Simulation summary

1. TiAs2O7 (P21/c, monoclinic), at 600 K: r2SCAN percentage ratio of third-order to harmonic forces under classical thermal sampling 21, four-phonon scattering as a percentage of all scattering of heat-carrying phonons 31, percentage contribution of tunneling to thermal conductivity 49
2. CuAsS2 (Pnma), at 300 K: r²SCAN+rVV10 percentage ratio of third-order to harmonic forces under classical thermal sampling 21, four-phonon scattering as a percentage of all scattering of heat-carrying phonons 9, percentage contribution of tunneling to thermal conductivity 6
3. La3CrWO6S3 (P63/m), at 300 K: r2SCAN percentage ratio of third-order to harmonic forces under classical thermal sampling 15, four-phonon scattering as a percentage of all scattering of heat-carrying phonons 6, percentage contribution of tunneling to thermal conductivity 9
4. eulytine (Bi4Si3O12), at 600 K: r2SCAN percentage ratio of third-order to harmonic forces under classical thermal sampling 19, four-phonon scattering as a percentage of all scattering of heat-carrying phonons 19, percentage contribution of tunneling to thermal conductivity 38
5. HfZrO4 (P21/c), at 300 K: r2SCAN percentage ratio of third-order to harmonic forces under classical thermal sampling 14, four-phonon scattering as a percentage of all scattering of heat-carrying phonons 6, percentage contribution of tunneling to thermal conductivity 3
6. Ga4SiO8 (C2/m, monoclinic), at 300 K: r2SCAN percentage ratio of third-order to harmonic forces under classical thermal sampling 13, four-phonon scattering as a percentage of all scattering of heat-carrying phonons 6, percentage contribution of tunneling to thermal conductivity 4
7. YAsTe (Pnma, orthorhombic), at 600 K: r²SCAN+rVV10 percentage ratio of third-order to harmonic forces under classical thermal sampling 22, four-phonon scattering as a percentage of all scattering of heat-carrying phonons 9, percentage contribution of tunneling to thermal conductivity 6
8. alpha-AgGaO2 (R-3m), at 300 K: r2SCAN percentage ratio of third-order to harmonic forces under classical thermal sampling 17, four-phonon scattering as a percentage of all scattering of heat-carrying phonons 14, percentage contribution of tunneling to thermal conductivity 1
9. ThCl4 (I41/a), at 300 K: r²SCAN+rVV10 percentage ratio of third-order to harmonic forces under classical thermal sampling 17, four-phonon scattering as a percentage of all scattering of heat-carrying phonons 7, percentage contribution of tunneling to thermal conductivity 7
10. KGd2CuSe4 (Cmcm, orthorhombic), at 300 K: r²SCAN+rVV10 percentage ratio of third-order to harmonic forces under classical thermal sampling 21, four-phonon scattering as a percentage of all scattering of heat-carrying phonons 15, percentage contribution of tunneling to thermal conductivity 7
11. half-Heusler TaRuSb, at 600 K: r2SCAN percentage ratio of third-order to harmonic forces under classical thermal sampling 16, four-phonon scattering as a percentage of all scattering of heat-carrying phonons 5, percentage contribution of tunneling to thermal conductivity 1
12. DyBi2O4Br (P4/mmm, tetragonal), at 300 K: r2SCAN percentage ratio of third-order to harmonic forces under classical thermal sampling 15, four-phonon scattering as a percentage of all scattering of heat-carrying phonons 10, percentage contribution of tunneling to thermal conductivity 3
13. K2Sb4S7 (C2/c, monoclinic), at 300 K: r²SCAN+rVV10 percentage ratio of third-order to harmonic forces under classical thermal sampling 20, four-phonon scattering as a percentage of all scattering of heat-carrying phonons 13, percentage contribution of tunneling to thermal conductivity 35
14. Sr2TiO4 (P21/c, monoclinic), at 300 K: r2SCAN percentage ratio of third-order to harmonic forces under classical thermal sampling 16, four-phonon scattering as a percentage of all scattering of heat-carrying phonons 13, percentage contribution of tunneling to thermal conductivity 25
15. rhombohedral La2NiMnO6, at 300 K: r²SCAN+U percentage ratio of third-order to harmonic forces under classical thermal sampling 14, four-phonon scattering as a percentage of all scattering of heat-carrying phonons 18, percentage contribution of tunneling to thermal conductivity 15
16. La3AsO3 (C2/m, monoclinic), at 600 K: r2SCAN percentage ratio of third-order to harmonic forces under classical thermal sampling 22, four-phonon scattering as a percentage of all scattering of heat-carrying phonons 13, percentage contribution of tunneling to thermal conductivity 24
17. Janus SnSeS (P3m1, trigonal), at 600 K: r²SCAN+rVV10 percentage ratio of third-order to harmonic forces under classical thermal sampling 23, four-phonon scattering as a percentage of all scattering of heat-carrying phonons 9, percentage contribution of tunneling to thermal conductivity 2
18. KCuSe (P63/mmc, hexagonal), at 300 K: r2SCAN percentage ratio of third-order to harmonic forces under classical thermal sampling 27, four-phonon scattering as a percentage of all scattering of heat-carrying phonons 13, percentage contribution of tunneling to thermal conductivity 3
19. ZrTi2O6 (Cm, monoclinic), at 300 K: r2SCAN percentage ratio of third-order to harmonic forces under classical thermal sampling 14, four-phonon scattering as a percentage of all scattering of heat-carrying phonons 11, percentage contribution of tunneling to thermal conductivity 33
20. LaMgAuP2 (P3m1, trigonal), at 300 K: r2SCAN percentage ratio of third-order to harmonic forces under classical thermal sampling 21, four-phonon scattering as a percentage of all scattering of heat-carrying phonons 21, percentage contribution of tunneling to thermal conductivity 6
21. La2MgSnO6 (P21/c, monoclinic), at 600 K: r2SCAN percentage ratio of third-order to harmonic forces under classical thermal sampling 21, four-phonon scattering as a percentage of all scattering of heat-carrying phonons 9, percentage contribution of tunneling to thermal conductivity 23
22. Co5B16 (Pmma), at 300 K: r2SCAN percentage ratio of third-order to harmonic forces under classical thermal sampling 15, four-phonon scattering as a percentage of all scattering of heat-carrying phonons 3, percentage contribution of tunneling to thermal conductivity 3
23. Zn2GeSiN4 (I-4, tetragonal), at 300 K: r2SCAN percentage ratio of third-order to harmonic forces under classical thermal sampling 13, four-phonon scattering as a percentage of all scattering of heat-carrying phonons 4, percentage contribution of tunneling to thermal conductivity 0.00
24. FeOCl-type TiNBr, at 600 K: r²SCAN+rVV10 percentage ratio of third-order to harmonic forces under classical thermal sampling 20, four-phonon scattering as a percentage of all scattering of heat-carrying phonons 17, percentage contribution of tunneling to thermal conductivity 5
25. BaLa2Se4 (Cmcm, orthorhombic), at 300 K: r²SCAN+rVV10 percentage ratio of third-order to harmonic forces under classical thermal sampling 20, four-phonon scattering as a percentage of all scattering of heat-carrying phonons 22, percentage contribution of tunneling to thermal conductivity 13
26. As2OS2 (P1, triclinic), at 300 K: r²SCAN+rVV10 percentage ratio of third-order to harmonic forces under classical thermal sampling 16, four-phonon scattering as a percentage of all scattering of heat-carrying phonons 16, percentage contribution of tunneling to thermal conductivity 8
27. GaP3O9 (P21/c, monoclinic), at 600 K: r2SCAN percentage ratio of third-order to harmonic forces under classical thermal sampling 18
28. V2O3F (Amm2, orthorhombic), at 600 K: r²SCAN+U percentage ratio of third-order to harmonic forces under classical thermal sampling 24, four-phonon scattering as a percentage of all scattering of heat-carrying phonons 9, percentage contribution of tunneling to thermal conductivity 6
29. CoBO3 (R-3c, rhombohedral), at 600 K: r²SCAN+U percentage ratio of third-order to harmonic forces under classical thermal sampling 17, four-phonon scattering as a percentage of all scattering of heat-carrying phonons 5, percentage contribution of tunneling to thermal conductivity 2
30. CaAu2(SO4)4 (C2/m, monoclinic), at 300 K: r2SCAN percentage ratio of third-order to harmonic forces under classical thermal sampling 12, four-phonon scattering as a percentage of all scattering of heat-carrying phonons 14, percentage contribution of tunneling to thermal conductivity 10
31. CaAl2O4 (P21/m, monoclinic), at 300 K: r2SCAN percentage ratio of third-order to harmonic forces under classical thermal sampling 11, four-phonon scattering as a percentage of all scattering of heat-carrying phonons 4, percentage contribution of tunneling to thermal conductivity 3
32. MgZnS2 (P-4m2, tetragonal), at 300 K: r2SCAN percentage ratio of third-order to harmonic forces under classical thermal sampling 20, four-phonon scattering as a percentage of all scattering of heat-carrying phonons 9, percentage contribution of tunneling to thermal conductivity 1